HSE06 hybrid DFT run on monoclinic BiS2 (space group P21, monoclinic), (101) face, S termination above Bi, from the bulk band edges finished: valence band maximum below the vacuum level = 5.7 eV
HSE06 hybrid DFT run on scheelite-type O4VY, (101) face, Y termination above O, from the bulk band edges finished: valence band maximum below the vacuum level = 6.9 eV
r2SCAN+rVV10 run on ZnAl2Te4 (space group I-4), (110) surface, ending in half a plane of AlTe2 over Te, from the bulk band edges finished: valence band maximum below the vacuum level = 6.0 eV
WC run on tetragonal LaO4V (space group I41/a, tetragonal), (001) face, 5.9 Å film finished: valence band maximum below the vacuum level = 6.6 eV
r2SCAN+rVV10 run on MnNi2S6 (space group C2/m), sheet, 1 layer finished: valence band maximum below the vacuum level = 5.9 eV
HSE06 hybrid DFT run on triclinic K2Mo2O7 (space group P-1, triclinic), (001) face, O termination above K, from the bulk band edges finished: valence band maximum below the vacuum level = 7.5 eV